Simulation summary

Calculations on L12 Ni₃Ge (Pm3̄m) (double counting: fixed, bands: r2scan, kelvin: 600) with r2SCAN+DMFT at 600 K with a fixed double counting yield a spectral weight on magnetic ions normalised to the total at the poorer edge of the DMFT energy gap, assigned 0 if there is no gap or a broad band sets it of 0.00 % and an electronic heat capacity coefficient by DMFT of 7.76 mJ/(mol K²).
With r2SCAN, we obtain for Ag₃InGa₃ (P6₃/mmc) a hull distance of 114 meV/atom, a cohesive energy per atom of 2.71 eV/atom, a Fermi-level density of states of 0.39 per eV per atom, a γ_band of 6.44 mJ/(mol K²) and a calculated density of 7.83 g/cm³.
Calculations on Li₅Au₂Tl (I4/mmm) with r2SCAN yield a hull distance of 16 meV/atom, a cohesive energy per atom of 2.50 eV/atom, a Fermi-level density of states of 0.33 per eV per atom, a γ_band of 6.16 mJ/(mol K²), a calculated density of 7.86 g/cm³ and a formation energy with SOC of -0.408 eV/atom.
With r2SCAN+U, we obtain for CuNi2IrO6 (R3) an isochoric heat capacity CV at T = 50 K of 20 J/(mol K), an isochoric heat capacity CV at T = 100 K of 69 J/(mol K), an isochoric heat capacity CV at T = 200 K of 151 J/(mol K), an isochoric heat capacity CV at T = 298 K of 193 J/(mol K), an isochoric heat capacity CV at T = 600 K of 233 J/(mol K) and an isochoric heat capacity CV at T = 1000 K of 243 J/(mol K).
Calculations on La3In (I4/mmm) with r2SCAN yield a hull distance of 25 meV/atom, a cohesive energy per atom of 3.91 eV/atom, a Fermi-level density of states of 1.29 per eV per atom, a γ_band of 12.16 mJ/(mol K²) and a calculated density of 6.78 g/cm³.
Calculations on Y₆Ir₅Au (Immm) with r2SCAN yield a hull distance of 11 meV/atom, a cohesive energy per atom of 6.19 eV/atom, a Fermi-level density of states of 0.41 per eV per atom, a γ_band of 11.5 mJ/(mol K²), a calculated density of 11.48 g/cm³ and a formation energy with SOC of -0.851 eV/atom.
With a learned potential, harmonic, on a structure that the potential relaxed and DFT didn't, we obtain for NiIr₇Si₄ (Pm) an upper-to-lower edge frequency ratio of the lowest phonon band gap (machine-learning potential, 1 if no gap) of 1.13, a zero-point energy from a machine-learned potential of 37.8 meV/atom and a vibrational entropy at 298 K by a learned potential of 365 J/(mol K).
Calculations on ScIr4B (P6/mmm) with r2SCAN yield a hull distance of 265 meV/atom, a cohesive energy per atom of 6.86 eV/atom, a Fermi-level density of states of 0.70 per eV per atom, a γ_band of 9.96 mJ/(mol K²), a calculated density of 15.34 g/cm³ and a formation energy with SOC of -0.406 eV/atom.
With r2SCAN, we obtain for Ca₃Al₄Sn₂ (P6̄2m) a hull distance of 17 meV/atom, a cohesive energy per atom of 3.46 eV/atom, a Fermi-level density of states of 0.33 per eV per atom, a γ_band of 6.93 mJ/(mol K²), a calculated density of 3.61 g/cm³ and a formation energy with SOC of -0.441 eV/atom.
With PBEsol+DMFT, we obtain for LaNi (P6₃/mmc) a coefficient of the T-linear term in the electronic heat capacity of 4.272 mJ/(mol K²). When LaNi (Cmcm) is measured, the Sommerfeld coefficient is 5 mJ/(mol K²).
Calculations on CeGdAs (I4/mmm) with r2SCAN yield a hull distance of 0.0 meV/atom, a cohesive energy per atom of 4.79 eV/atom, a Fermi-level density of states of 1.00 per eV per atom, a γ_band of 7.08 mJ/(mol K²) and a calculated density of 8.39 g/cm³.
With r2SCAN, we obtain for Ti4N3 (R-3m) a hull distance of 21 meV/atom, a cohesive energy per atom of 6.48 eV/atom, a Fermi-level density of states of 0.50 per eV per atom, a γ_band of 8.19 mJ/(mol K²) and a calculated density of 5.19 g/cm³.